Task: estimate the r2SCAN+U result for TiSn2O4 (#135) (temperature: 300).
Answer: c-axis lattice thermal conductivity at 300 K from the Boltzmann transport equation with r2SCAN+U 6.58 W/(m K)